Calculated properties

Compound  Space group  experiment  Theory  Result
In4SiS4  Cc  -  r2SCAN+rVV10  rigidity modulus 10.7 GPa; Young's modulus E 27.9 GPa; Poisson coefficient 0.31; density ρ 4.48 g/cc; hydrostatic bulk modulus 23.5 GPa; universal anisotropy 1.5
Na4InGa3Bi2Sb14  Pm  -  r2SCAN+rVV10  rigidity modulus 14 GPa; Young's modulus E 36 GPa
TiTa2V2C3  R-3m  -  r²SCAN  rigidity modulus 146 GPa; Young's modulus E 367 GPa
CrP4  C2/c  -  r²SCAN  rigidity modulus 78 GPa; Young's modulus E 184 GPa
Ni12Zn3Al  P4/mmm  -  r²SCAN  rigidity modulus 83.3 GPa; Young's modulus E 219 GPa; Poisson coefficient 0.31; density ρ 8.75 g/cc; hydrostatic bulk modulus 195 GPa; universal anisotropy 1.7
Zn2PdO4  P4_122  -  r²SCAN  rigidity modulus 60.4 GPa; Young's modulus E 163 GPa; Poisson coefficient 0.35; density ρ 6.53 g/cc; hydrostatic bulk modulus 177 GPa; universal anisotropy 0.21
ZrRu4Ga3  R-3m  -  r²SCAN  rigidity modulus 91.9 GPa; Young's modulus E 241 GPa; Poisson coefficient 0.31; density ρ 10.1 g/cc; hydrostatic bulk modulus 215 GPa; universal anisotropy 0.12
Nb4GaGe  P4/mcc  -  r²SCAN  rigidity modulus 99.0 GPa; Young's modulus E 252 GPa; Poisson coefficient 0.27; density ρ 8.35 g/cc; hydrostatic bulk modulus 184 GPa; universal anisotropy 0.34
Sr2LaNbN4  Pmn2_1  -  r²SCAN  rigidity modulus 14.7 GPa; Young's modulus E 41.7 GPa; Poisson coefficient 0.42; density ρ 4.94 g/cc; hydrostatic bulk modulus 77.4 GPa; universal anisotropy 30
Y5CuAu4  P4/mmm  -  r²SCAN  rigidity modulus 34.9 GPa; Young's modulus E 92.8 GPa; Poisson coefficient 0.33; density ρ 9.51 g/cc; hydrostatic bulk modulus 90.1 GPa; universal anisotropy 0.00
LaRuAl5  P4/mmm  -  r²SCAN  rigidity modulus 66.2 GPa; Young's modulus E 159 GPa; Poisson coefficient 0.20; density ρ 4.56 g/cc; hydrostatic bulk modulus 89.9 GPa; universal anisotropy 0.05
Ag2CdSnTe2Se2  Fmm2  -  r2SCAN+rVV10  rigidity modulus 11.9 GPa; Young's modulus E 32.8 GPa; Poisson coefficient 0.38; density ρ 5.89 g/cc; hydrostatic bulk modulus 47.2 GPa; universal anisotropy 0.97
TaNb3Pt4In3Ga  I222  -  r2SCAN+rVV10  rigidity modulus 72 GPa; Young's modulus E 189 GPa
AgInS2  R-3m  AgInS2 (chalcopyrite, I-42d): density 5 g/cm³ (low-temperature form), bulk modulus 54.1 GPa  r²SCAN  rigidity modulus 20.9 GPa; Young's modulus E 57.5 GPa; Poisson coefficient 0.37; density ρ 5.97 g/cc; hydrostatic bulk modulus 76.0 GPa; universal anisotropy 2.2
NiIrZn2  Fm-3m  -  r²SCAN  rigidity modulus 68.8 GPa; Young's modulus E 185 GPa; Poisson coefficient 0.35; density ρ 12.5 g/cc; hydrostatic bulk modulus 200 GPa; universal anisotropy 2.2
C6H10N8O8Zn3  P2_1/c  -  r2SCAN+rVV10  rigidity modulus 13.1 GPa; Young's modulus E 34.1 GPa; Poisson coefficient 0.30; density ρ 2.45 g/cc; hydrostatic bulk modulus 22.3 GPa; universal anisotropy 7.6
DyTaO4  C2/c  DyTaO4 (phase not stated): Young's modulus 135.45 GPa  r²SCAN  rigidity modulus 78.9 GPa; Young's modulus E 205 GPa; Poisson coefficient 0.30; density ρ 9.23 g/cc; hydrostatic bulk modulus 166 GPa; universal anisotropy 0.30
Ca2CrAsO6  P2_1/m  -  r2SCAN+U  rigidity modulus 105 GPa; Young's modulus E 265 GPa; Poisson coefficient 0.26; density ρ 4.75 g/cc; hydrostatic bulk modulus 183 GPa; universal anisotropy 0.11
TaPd9Ga2  P4/mmm  -  r²SCAN  rigidity modulus 67.9 GPa; Young's modulus E 182 GPa; Poisson coefficient 0.34; density ρ 11.9 g/cc; hydrostatic bulk modulus 185 GPa; universal anisotropy 0.78
CaCO3  C2/c  CaCO3 (calcite, R-3c): shear modulus 32 GPa (298 K, polycrystalline average), Young's modulus 85 GPa  r²SCAN  rigidity modulus 61 GPa; Young's modulus E 153 GPa
Sr2Pd3  Cmce  -  r²SCAN  rigidity modulus 24 GPa; Young's modulus E 65 GPa
Zr7Cu10  Cmce  -  r²SCAN  rigidity modulus 46 GPa; Young's modulus E 123 GPa
Cr5B2P  I4/mcm  -  r²SCAN  rigidity modulus 163 GPa; Young's modulus E 373 GPa
ScTiRu2  Fm-3m  -  r²SCAN  rigidity modulus 85.2 GPa; Young's modulus E 222 GPa; Poisson coefficient 0.31; density ρ 8.03 g/cc; hydrostatic bulk modulus 191 GPa; universal anisotropy 0.58
tetragonal Lu2Ge2O7  -  -  r²SCAN  rigidity modulus 68.9 GPa; Young's modulus E 180 GPa; Poisson coefficient 0.31; density ρ 7.29 g/cc; hydrostatic bulk modulus 157 GPa; universal anisotropy 0.47
BaBr2F8  I-4  -  r²SCAN  rigidity modulus 6.2 GPa; Young's modulus E 17.0 GPa; Poisson coefficient 0.36; density ρ 3.98 g/cc; hydrostatic bulk modulus 20.0 GPa; universal anisotropy 2.8
YCuZnGa2  I-4m2  -  r²SCAN  rigidity modulus 48.4 GPa; Young's modulus E 124 GPa; Poisson coefficient 0.28; density ρ 6.83 g/cc; hydrostatic bulk modulus 95.5 GPa; universal anisotropy 0.17
Y6RuAg5  Cmmm  -  r²SCAN  rigidity modulus 28.9 GPa; Young's modulus E 77.1 GPa; Poisson coefficient 0.33; density ρ 7.04 g/cc; hydrostatic bulk modulus 77.1 GPa; universal anisotropy 0.13
BiTe2  C2/m  -  r2SCAN+rVV10  rigidity modulus 10.6 GPa; Young's modulus E 27.9 GPa; Poisson coefficient 0.31; density ρ 7.32 g/cc; hydrostatic bulk modulus 20.9 GPa; universal anisotropy 3.7
Sr2CoRhIn4  Amm2  -  r²SCAN  rigidity modulus 26.2 GPa; Young's modulus E 66.4 GPa; Poisson coefficient 0.27; density ρ 6.78 g/cc; hydrostatic bulk modulus 45.5 GPa; universal anisotropy 1.1
Fe3GaSi2  P-3m1  -  r²SCAN  rigidity modulus 142 GPa; Young's modulus E 359 GPa
NbCu2Zn  P4/mmm  -  r²SCAN  rigidity modulus 50.4 GPa; Young's modulus E 136 GPa; Poisson coefficient 0.35; density ρ 8.70 g/cc; hydrostatic bulk modulus 152 GPa; universal anisotropy 2.5